Calculated properties

compound; space group; case; measured; method; remark; result
ScZrTi; Cmcm; -; -; r2SCAN; -; "mean Bader charge (Sc) 0.91 e; mean Bader charge (Zr) -0.18 e; mean Bader charge (Ti) -0.73 e"
ML PtS2 on a Pt(111) electrode; -; -; -; r2SCAN+rVV10; -; "unrelaxed work of separation 1.598 J/m²; spacing 2.181 Å; work function of the contact 5.849 eV; change of vacuum level on adding the sheet -0.438 eV"
CuMnAs(100)/cubic ZrO2(111) interface; -; -; -; r2SCAN+rVV10 with HSE06 band edges; this method failed a lab check: a barrier's change between two metals on one substrate; "electron barrier 1.49 eV; hole barrier 3.50 eV"
Sc2AlN3; C2/m; same cell size and shape as Sc2GaN3; -; PBEsol; -; lowest optical phonon at the zone centre (negative if imaginary) 105.6 cm⁻¹
Bi4Te4SO; P2/m; -; -; rev-vdW-DF2; doubtful: the gap is so narrow that the bands may be inverted; electron effective mass 0.05 m_e
Fr2Ga3; I4/mmm; -; -; r2SCAN shifted to the HSE06 gap; -; "theoretical onset above band gap 0.55 eV; onset of direct absorption at 10 per μm 1.02 eV; direct absorption at 589 nm 72 per μm; efficiency of an ideal solar cell 0.5 μm thick by direct absorption 0.9 %"
YRu3B2 (0001); P6/mmm; top layer half a plane of YB2, then 3 Ru; -; r2SCAN; -; tensile surface stress averaged over directions 0.6 N/m
K3MnF6; P21/c; -; -; r2SCAN+U; -; "bulk over shear modulus 4.30; longitudinal sound speed 4.26 km/s; transverse sound speed 1.80 km/s; mean sound speed 2.03 km/s; Debye temperature 237 K; minimum lattice thermal conductivity 0.67 W/(m K)"
Hf4CuZn; P4/mcc; neutral point defect Hf_Cu, 24-atom simulation cell; -; BEEF-vdW; -; density of states within about 0.4 eV of the Fermi level 1.019 states/eV per atom
Na3BeAlSi2O8; P2_12_12; at 600 kelvin; -; r2SCAN; -; "median free path (heat carriers) 22 nm; median speed (heat carriers) 3.8 km/s; median lifetime (heat carriers) 4.2 ps"
YMg2P2; P-3m1; -; -; r2SCAN; -; "unscreened plasma energy of free electrons 3.94 eV; least unscreened plasma energy over polarisations 0.77 eV; lowest plasmon 15.52 eV; interband onset 0.76 eV; sunlight absorbed by an opaque piece 60 %; daylight through a 10 nm film 71 %"
NaMgZnBO3Br2; R3; -; -; mBEEF; -; volume 21.3 Å³/atom
NiTiF6; R-3; -; -; r2SCAN+U; -; volume 12.6 Å³/atom
C12H14N2O3S; P-1; -; -; r2SCAN+rVV10; -; "electron density of states mass 6.4 m_e; effective density of conduction states at 300 K 4.1e+20 per cm³; distance to the next conduction band 0.12 eV; hole mass 33 m_e; hole density of states mass 14 m_e; effective density of valence states at 300 K 1.3e+21 per cm³"
La3BiO6; R-3; -; -; r2SCAN; -; "energy above hull 56 meV/atom; cohesive energy 6.17 eV/atom; density 6.61 g/cm³; formation energy with spin-orbit coupling -3.006 eV/atom"
monoclinic Ga2O3(100) covered by Ba3P4(110); -; -; -; r2SCAN+rVV10; -; "work of separation 0.71 J/m²; shortest distance across 2.36 Å; interface dipole -0.97 eV"
monoclinic ZrO2; P21/c; Al on Zr's site next to Si on Zr's site; -; PBE0; the host may rearrange around Al_Zr–Si_Zr(+1); binding energy (positive if they attract) (Al_Zr(0) + Si_Zr(+1) → Al_Zr–Si_Zr(+1)) 0.88 eV
Mg3Ga2Se6; R3; -; -; r2SCAN+rVV10 and r2SCAN; -; "strongest infrared line 229 cm-1; strongest infrared line's intensity 633 km/mol; total infrared intensity 2751 km/mol; highest polar longitudinal frequency 356 cm-1"
MgTi2CrIr2Al2; P-4m2; -; -; r2SCAN; -; "field gradient Vzz (Mg) 0.25 ×10²¹ V/m²; field gradient's asymmetry (Mg) 0.13; quadrupole coupling size (Mg) 1.20 MHz; highest NQR line (Mg) 0.359 MHz; field gradient Vzz (Ti) -2.47 ×10²¹ V/m²; field gradient's asymmetry (Ti) 0.73"
La5Nb2O12; C2/m; -; -; optB86b-vdW; doubtful: the cell may not be fully relaxed; density of states within about 0.4 eV of the Fermi level 0.109 states/eV per atom
ZnPtO3; R-3; holes; -; HSE06 with spin–orbit coupling; -; "Seebeck coefficient at 300 K (doping 1e+18 per cm³) 725 μV/K; Seebeck coefficient at 300 K (doping 1e+19 per cm³) 527 μV/K; Seebeck coefficient at 300 K (doping 1e+20 per cm³) 330 μV/K; Seebeck coefficient at 300 K (doping 1e+21 per cm³) 146 μV/K"
HfNbInC (10-10); P-3m1; -; -; r2SCAN; -; work function 4.01 eV
SrCu2SiS4; I222; -; -; r2SCAN; -; "field gradient Vzz (Sr) 1.98 ×10²¹ V/m²; field gradient's asymmetry (Sr) 0.33; quadrupole coupling size (Sr) 14.6 MHz; highest NQR line (Sr) 2.41 MHz; field gradient Vzz (Cu) -8.65 ×10²¹ V/m²; field gradient's asymmetry (Cu) 0.33"
epsilon-FeSi-type NiSi; -; -; NiSi (Pnma): Young's modulus = 132 GPa (average for polycrystalline thin film); r2SCAN; -; "shear modulus 45 GPa; Young's modulus 125 GPa"
Ba3Ni2Sn7; Cmmm; -; -; r2SCAN; -; volume 27.6 Å³/atom
CuZn2GaTe4; I-42m; -; -; r2SCAN+rVV10; -; bulk modulus 55 GPa
La4MgZn2; R-3m; -; -; r2SCAN; -; formation energy -0.16 eV/atom
Mg3PtAu; Fmmm; -; -; r2SCAN; -; "nearest neighbours (Au–Au) 2.65 Å; nearest neighbours (Mg–Pt) 2.68 Å"
PdAu5; Cmmm; -; -; r2SCAN; -; states at Fermi level with spin-orbit coupling 0.30 per eV per atom
BaAu6Al; P4/mmm; -; -; r2SCAN; -; "mean Bader charge (Ba) 1.38 e; mean Bader charge (Au) -0.57 e; mean Bader charge (Al) 2.07 e"
Li2HfTiRhIrGeSi; R3m; temperature: 900, bands: hse06, carriers: holes, doping: 19; -; r2SCAN's bands fitted to HSE06's (with spin-orbit coupling); -; band gap of the bands used, in HSE06 with spin-orbit coupling 2.07 eV
CsIrS2; P63/mmc; -; -; r2SCAN; -; elastic Debye temperature 287.3 K